{"formula": "Gd2InO7Sb", "sg": "Imma", "xc": "PBE+U", "remark": "other calculations of this phase find no net moment", "total magnetic moment per formula unit [μB]": 14.00}